Simulation summary

[HSE06 with spin–orbit coupling] Sr₃Ta₂O₈ in C2/c, monoclinic, holes in the valence band (remark: The holes are so heavy that they may hop rather than move in bands, which the calculation assumes): maximum S²σ/τ at 300 K = 6.9 ×10¹⁰ W/(m K² s), maximum S²σ/τ at 600 K = 7.4 ×10¹⁰ W/(m K² s), maximum S²σ/τ at 900 K = 7.6 ×10¹⁰ W/(m K² s)